Simulation summary

With r²SCAN, we obtain for NaSrAs(10-11) surface (P-62m) a surface energy per unit area of 0.66 J m⁻².
With r2SCAN+rVV10, we obtain for MoRe16OsAs42(100) surface (Cm) a surface energy per unit area of 1.07 J m⁻².
Calculations on Ba3Sc2O5F2(100) surface (I4/mmm) (Ba3Sc2O5F2-terminated, with Ba3Sc2O5F2 beneath) with r²SCAN yield a surface energy per unit area of 0.91 J m⁻².
With r²SCAN, we obtain for the (201) surface of Nb3B2 (P4/mbm) a surface energy per unit area of 2.95 J m⁻².